MgZnAl4O8 [#216] | rigid-ion Morse (force field) | unit cell volume: 524.0 Å³ | number of formula units Z: 4 | volume per atom: 9.356 Å³
trinickel disulfide (Ni3S2) [#155] | DFT-r2SCAN | unit cell volume (hexagonal axes): 197.0 Å³ | number of formula units Z: 3
Mg3MnNi2 [#227] | DFT-r2SCAN | unit cell volume: 1504 Å³ | number of formula units Z: 16 | volume per atom: 15.67 Å³
defect chalcopyrite cadmium gallium telluride [#82] | DFT-PBEsol | unit cell volume: 439.3 Å³ | number of atoms in the cell: 14 | volume per atom: 31.38 Å³
calcite-type titanium borate | AM05 | unit cell volume (hexagonal axes, 30 atoms): 277.0 Å³ | volume per atom: 9.234 Å³
TiLi3 [#221] | WC | unit cell volume: 70.16 Å³ | number of atoms in the cell: 4
kotulskite (PdTe) [P63/mmc] | DFT-r2SCAN | unit cell volume (Z = 2): 86.92 Å³ | volume per atom: 21.73 Å³
PtPdTe4 [#14] | PET-OMAD-S (machine-learned potential) | unit cell volume: 286.0 Å³ | number of formula units Z: 2
CdMgSSe [P3m1] | PET-OMat-S (machine-learned potential) | unit cell volume (4 atoms): 106.0 Å³
Fe2CoNi [#123] | DFT-PBE | unit cell volume: 46.05 Å³ | number of formula units Z: 1 | volume per atom: 11.51 Å³
rock-salt indium nitride [#225] | PET-OMAD-S (machine-learned potential) | unit cell volume (8 atoms): 100.6 Å³
RhAuSn2 [#164] | DFT (LDA) | unit cell volume: 79.48 Å³ | number of formula units Z: 1
Mn3AgZn4 [#65] | SevenNet-l3i5 (machine-learned potential) | unit cell volume (Z = 2): 229.8 Å³
manganese(III) fluoride (MnF3) [#167] | DFT-r2SCAN | unit cell volume (hexagonal axes): 327.4 Å³ | number of formula units Z: 6 | volume per atom: 13.64 Å³
Ni5SnSi [P4/mmm] | DFT-r2SCAN | unit cell volume: 86.38 Å³ | number of atoms in the cell: 7
ε-FeSi [P213] | DFT-r2SCAN | unit cell volume: 85.45 Å³ | number of formula units Z: 4 | volume per atom: 10.68 Å³